Simulation summary

We ran r2SCAN+rVV10 on CsZnBr₃ [C2/m] and found that its cell volume is 685.8 Å³, its number of atoms in the cell is 20 and its volume per atom is 34.29 Å³.
When SnSSe [C2/m] is calculated with PBE+D3(BJ), the cell volume (12 atoms) is 288.8 Å³.
When SrAu₂ZnSn [I-4m2] is calculated with r2SCAN meta-GGA, the cell volume (Z = 2) is 232.5 Å³.
When Sc3In3Al2N8 [P2/m] is calculated with GGA-PBEsol, the cell volume is 176.3 Å³ and the number of formula units Z is 1.
When Al₂S₂Se [C2/m] is calculated with r2SCAN+D3(BJ), the cell volume (Z = 4) is 419.8 Å³.
We ran rVV10 on Po₃Se₄S₂ [P1] and found that its cell volume is 260.3 Å³ and its number of formula units Z is 1.
We ran SevenNet-0+D3(BJ) (machine-learned potential) on LaScGe₂O₇ [C2] and found that its cell volume (Z = 2) is 303.7 Å³.
We ran SCAN on K₂MgO₂ [Immm] and found that its cell volume (Z = 2) is 178.4 Å³ and its volume per atom is 17.84 Å³.
When PdCu₄Ni₂ [P-1] is calculated with GGA-PBEsol, the cell volume (7 atoms) is 80.66 Å³.
When ZnSO₄·7H₂O [P2₁2₁2₁] is calculated with r2SCAN meta-GGA, the cell volume is 949.3 Å³, the number of atoms in the cell is 108 and the volume per atom is 8.790 Å³.
We ran DFT-LDA on hcp Re [P63/mmc] and found that its cell volume (2 atoms) is 28.69 Å³ and its volume per atom is 14.35 Å³.
When BaYNO [P4/mmm] is calculated with B1WC, the cell volume is 70.09 Å³ and the number of atoms in the cell is 4.